First-principles data

## NbCo5O8 in R-3m
PBE+U results
unit cell volume (hexagonal axes): 470.0 Å³
number of atoms in the cell: 42

## Zr2CuSi4 in Cmcm, orthorhombic
DFT (r2SCAN) results
unit cell volume: 448.0 Å³
number of formula units Z: 4
volume per atom: 16.00 Å³

## Ba2RuH6 in Fm-3m, cubic
PET-OMAD-S (machine-learned potential) results
unit cell volume: 502.7 Å³
number of atoms in the cell: 36
volume per atom: 13.96 Å³

## BaPd(SO4)2 in C2/m, monoclinic
DFT (r2SCAN) results
unit cell volume (Z = 2): 376.8 Å³
volume per atom: 15.70 Å³

## PbSnTe2 in P4/mmm
DFT (r2SCAN) results
unit cell volume: 134.7 Å³
number of formula units Z: 1

## Cs2InBiI6 in R3
DFT (r2SCAN) results
remark: doubtful
unit cell volume (hexagonal axes, Z = 3): 1482 Å³

## LiNi2Si in Fm-3m, cubic
r2SCAN-L results
unit cell volume: 167.3 Å³
number of atoms in the cell: 16
volume per atom: 10.46 Å³

## K3B6O10Br in R3m
DFT-PBE results
unit cell volume (hexagonal axes): 817.8 Å³
number of atoms in the cell: 60
volume per atom: 13.63 Å³

## GaGe2Sb in I-42d, tetragonal
DFT-PBEsol results
unit cell volume: 413.9 Å³
number of formula units Z: 4

## NbMnCoGa in F-43m, cubic
hybrid DFT (HSE06) results
unit cell volume (16 atoms): 203.9 Å³
volume per atom: 12.75 Å³

## CrSBr in Pmmn
DFT (LDA) results
unit cell volume: 123.9 Å³
number of atoms in the cell: 6

## Cd2SeTe in R-3m, rhombohedral
PET-MAD-S 1.6 (machine-learned potential) results
unit cell volume (hexagonal axes): 306.4 Å³
number of formula units Z: 3